At the DFT (PBEsol) level, the (01-18) surface of Mo3Nb4Ti (R-3m) shows a surface energy σ of 2.60 J m-2.

At the DFT (r2SCAN) level, the (201) surface of post-titanite CaGe2O5 shows a surface energy σ of 1.08 J m-2.